Simulation summary

We ran DFT (r2SCAN) on orthorhombic C5Ca [Cmmm] and found that its cell volume (Z = 4) is 249.4 Å³. We ran PET-MAD-S 1.6 (machine-learned potential) on orthorhombic ordered Na0.5Li0.5C [Imm2] and found that its cell volume is 122.4 Å³ and its number of atoms in the cell is 8. We ran DFT (PBEsol) on orthorhombic O4TiV [Cmmm] and found that its unit cell volume (Z = 2) is 120.1 Å³. We ran r2SCAN+rVV10 on monoclinic CsNaP2Pd [C2/m] and found that its conventional cell volume is 617.2 Å³ and its number of atoms in the cell is 20. When KPt2Te3 [R-3m] is calculated with DFT (r2SCAN), the cell volume (hexagonal axes) is 1097 Å³, the number of formula units Z is 6 and the volume per atom is 30.48 Å³. When rhombohedral InKS2 [R-3m] is calculated with PET-OMAD-S (machine-learned potential), the unit cell volume (hexagonal axes) is 281.5 Å³ and the number of atoms in the cell is 12. We ran optB88-vdW on Heusler AlPd2Zr and found that its unit cell volume is 268.8 Å³ and its number of formula units Z is 4. We ran PET-OMat-S (machine-learned potential) on tetragonal CoF3Tl [P4/mmm] and found that its unit cell volume (Z = 1) is 73.84 Å³ and its volume per atom is 14.77 Å³. When cubic GaHfIrRu [F-43m] is calculated with TM, the unit cell volume is 242.1 Å³, the number of atoms in the cell is 16 and the volume per atom is 15.13 Å³. We ran DFT (LDA) on orthorhombic Co4ScSi4Zr [Cmmm] and found that its cell volume V (20 atoms) is 258.7 Å³ and its volume per atom is 12.94 Å³. When trigonal Cr5Te8 [P-3m1] is calculated with DFT (PBE), the volume of the unit cell is 330.9 Å³, the number of atoms in the cell is 13 and the volume per atom is 25.45 Å³. We ran DFT (r2SCAN) on hexagonal Ge2Ni6Sb [P-62m] and found that its unit cell volume (9 atoms) is 113.2 Å³.